Calculations on PdSe [P4_2/mbc, #135] with HSE06 yield a calculated energy band gap of 0.92 eV. In the lab, PdSe (P42/m) shows a band gap of 0.2 eV (thermal gap). Calculations on Li4CaAl2 [I4/mmm] with r²SCAN yield a calculated energy band gap of 0.00 eV. With r²SCAN+rVV10, we obtain for AsTe [C2, #5] a calculated single-layer band gap of 1.37 eV, a calculated minimum direct band gap of the monolayer of 1.44 eV and a calculated single-layer band gap including spin-orbit interaction of 1.28 eV. Calculations on F6MnTi [P-1, #2] ((010)-plane biaxial strain: -1%) with GGA-PBEsol (remark: doubtful) yield a harmonic mean of the directional hole effective masses of 1.645 m_0. Calculations on a 2D sheet of Bi2SSb2Te5 [P2/m, #10] (layer count 1) with rVV10 (remark: doubtful) yield a harmonic mean of the directional hole effective masses of 0.568 m_0. Calculations on Rh3Sc2Ti [P4/mmm, #123] with r²SCAN yield a G of 48.7 GPa, a Young's modulus of 133 GPa, a Poisson's ratio σ of 0.36, a density ρ of 7.72 g cm⁻³, a bulk modulus of 158 GPa and a universal anisotropy index (5G_V/G_R + K_V/K_R − 6) of 0.73. Calculations on Au3Ge2Sn2 [C2/m, #12] with r²SCAN yield a principal component of the electric field gradient at the tin site of 13.7 ×10²¹ V/m², an electric field gradient asymmetry η at the tin nucleus of 0.31, a principal component of the electric field gradient at the germanium site of 10.4 ×10²¹ V/m², an electric field gradient asymmetry η at the germanium nucleus of 0.66, a Ge NQCC (absolute value) of 49.2 MHz and a maximum germanium nuclear quadrupole resonance (NQR) frequency of 7.90 MHz. Calculations on ClCrO4Sr2 [Pbcm, #57] with r²SCAN+U yield an energy above the ground-state hull of 0.0 meV per atom and a density ρ of 3.90 g cm⁻³. Calculations on holes in LiGaRh4O8 [F-43m] with r²SCAN+SOC (remark: The undoped crystal's own electrons and holes change the coefficient by 10 μV/K or more up to 10¹⁹ per cm³ at 900 K, and the second set's often at heavier doping and lower temperature too. Those values, of which some even have their sign reversed, hang on the gap, and on giving electrons and holes the same relaxation time. r2SCAN usually makes a gap too narrow. HSE06 gives these bands a gap of 2.67 eV; The holes are so heavy that they may hop rather than move in bands, which the calculation assumes) yield an absolute Seebeck coefficient S(T = 600 K) at doping level N = 1e+18 cm⁻³ of 862 μV/K, an absolute Seebeck coefficient S(T = 600 K) at doping level N = 1e+19 cm⁻³ of 664 μV/K, an absolute Seebeck coefficient S(T = 600 K) at doping level N = 1e+20 cm⁻³ of 466 μV/K and an absolute Seebeck coefficient S(T = 600 K) at doping level N = 1e+21 cm⁻³ of 270 μV/K. Calculations on Ca4GeS5 [I4, #79] with r²SCAN yield a phonon free energy F_ph(50 K) of 34 meV per atom, a phonon free energy F_ph(100 K) of 31 meV per atom, a phonon free energy F_ph(200 K) of 15 meV per atom, a phonon free energy F_ph(298 K) of -12 meV per atom, a phonon free energy F_ph(600 K) of -138 meV per atom and a phonon free energy F_ph(1000 K) of -363 meV per atom. With HSE06+SOC, we obtain for holes in alpha-RbN3 [I4/mcm] an absolute Seebeck coefficient S(T = 300 K) at doping level N = 1e+18 cm⁻³ of 632 μV/K, an absolute Seebeck coefficient S(T = 300 K) at doping level N = 1e+19 cm⁻³ of 435 μV/K, an absolute Seebeck coefficient S(T = 300 K) at doping level N = 1e+20 cm⁻³ of 245 μV/K and an absolute Seebeck coefficient S(T = 300 K) at doping level N = 1e+21 cm⁻³ of 104 μV/K. Calculations on Cu3Pt [Pmm2, #25] (-1% axial strain in the [010] direction) with GGA-PBEsol yield a V/N of 12.5 Å3/atom.